DFT results

Task: estimate the r2SCAN result for Ba2Mg16In (R3m).
Answer: plasma frequency 2.87 eV, rms Fermi velocity 4.43 ×10⁵ m/s, resistivity times mean free path 28.8 ×10⁻¹⁶ Ω m², lowest plasma frequency 2.81 eV, highest plasma frequency 2.99 eV and resistivity times mean free path along best axis 26.7 ×10⁻¹⁶ Ω m²

Q: What does r2SCAN give for Au3GaSn (P21/m)?
A: The plasma frequency is 5.90 eV, the rms Fermi velocity is 9.08 ×10⁵ m/s, the resistivity times mean free path is 13.6 ×10⁻¹⁶ Ω m², the lowest plasma frequency is 4.92 eV, the highest plasma frequency is 6.55 eV and the resistivity times mean free path along best axis is 11.5 ×10⁻¹⁶ Ω m².

Q: What does r2SCAN give for Sr₃Pt₄Ge₂ (strontium platinum germanide) (C2/m, no. 12)?
A: The plasma frequency is 3.15 eV, the rms Fermi velocity is 4.69 ×10⁵ m/s, the resistivity times mean free path is 25.9 ×10⁻¹⁶ Ω m², the lowest plasma frequency is 1.41 eV, the highest plasma frequency is 4.25 eV and the resistivity times mean free path along best axis is 15.4 ×10⁻¹⁶ Ω m².

Q: What does r2SCAN give for the Ca-Pd-Sn compound Ca₂Pd₃Sn₄ (Cmce, no. 64)?
A: The plasma frequency is 3.56 eV, the rms Fermi velocity is 5.10 ×10⁵ m/s, the resistivity times mean free path is 21.3 ×10⁻¹⁶ Ω m², the lowest plasma frequency is 3.10 eV, the highest plasma frequency is 4.32 eV and the resistivity times mean free path along best axis is 15.0 ×10⁻¹⁶ Ω m².